Simulation summary

With r2SCAN+rVV10, we obtain for RbGeCl3 in P21/m a band centre from the valence band top (filled shells, Cl 3p) of -2.13 eV.

Calculations on KLiCe2Se4 in Cmcm with r2SCAN+rVV10 yield a band centre from the valence band top (filled shells, Se 4p) of -2.68 eV.

With r2SCAN+rVV10, we obtain for KIn5Te8 in C2/m a band centre from the valence band top (filled shells, Te 5s) of -10.64 eV, an electrons per atom (filled shells, Te 5p) of 4.4 and a band centre from the valence band top (filled shells, Te 5p) of -2.09 eV.

Calculations on KAgUCl6 in P-31c with r2SCAN+U yield a band centre from the valence band top (filled shells, U 5f) of -0.77 eV, an electrons per atom (filled shells, Cl 3p) of 5.4 and a band centre from the valence band top (filled shells, Cl 3p) of -2.54 eV.

Calculations on LiTl2CuTe2 in Ibam with r2SCAN+rVV10 yield a band centre from the valence band top (filled shells, Te 5s) of -11.03 eV, an electrons per atom (filled shells, Te 5p) of 4.7 and a band centre from the valence band top (filled shells, Te 5p) of -2.40 eV.

Calculations on Tl4CrBr6 in P4/mnc with r2SCAN+U+rVV10 yield a band centre from the valence band top (filled shells, Br 4p) of -2.78 eV.

Calculations on Ca6ThTe8 in Fm-3m with r2SCAN+rVV10 yield a band centre from the valence band top (filled shells, Te 5p) of -1.54 eV.

With r2SCAN+rVV10, we obtain for CsAgHfCl6 in P-31c a band centre from the valence band top (filled shells, Cl 3p) of -2.60 eV.

Calculations on SrYCuTeSe2 in Cmcm with r2SCAN+rVV10 yield a band centre from the valence band top (filled shells, Te 5p) of -2.81 eV, an electrons per atom (filled shells, Se 4p) of 5.0 and a band centre from the valence band top (filled shells, Se 4p) of -2.92 eV.

With r2SCAN+rVV10, we obtain for Cs3LiCe2Te6 in C2/m a band centre from the valence band top (filled shells, Te 5s) of -9.61 eV, an electrons per atom (filled shells, Te 5p) of 4.7 and a band centre from the valence band top (filled shells, Te 5p) of -1.05 eV.